Computed values

CdS (R3m), ε_[1$\bar{1}$00] = +3%, uniaxial | HSE06 hybrid DFT | theoretical E$_{g}$ (direct) 2.119 eV | energy difference ΔE with respect to the unstrained lattice 3.429 meV per atom | σ (uniaxial, tension positive) 1.637 GPa [experimental value: unstrained CdS (P63mc): band gap 2.4 eV (bulk)]